* CsIrO2 in R-3m: r2SCAN+rVV10 unit cell volume (hexagonal axes) 177.6 Å³, number of atoms in the cell 12
* Al4GaSb5 in No. 44: r2SCAN+rVV10 unit cell volume 581.0 Å³, number of atoms in the cell 20, volume per atom 29.05 Å³
* V3WP4 in No. 164: PET-MAD-S 1.6 (machine-learned potential) unit cell volume 108.4 Å³, number of formula units Z 1, volume per atom 13.55 Å³
* CF5NS2 in No. 2: r2SCAN+D3(BJ) unit cell volume (18 atoms) 257.0 Å³
* BaAuAs in P-6m2: r2SCAN+D3(BJ) unit cell volume (Z = 1) 81.11 Å³
* NbAlAs2Br2 in No. 6: PET-MAD-S 1.6+D3(BJ) (machine-learned potential) unit cell volume 147.8 Å³, number of formula units Z 1
* AlZn2 in No. 139: PBEsol unit cell volume 92.82 Å³, number of atoms in the cell 6, volume per atom 15.47 Å³
* WVSSe3 in No. 156: PBE+D3(BJ) unit cell volume 113.4 Å³, number of atoms in the cell 6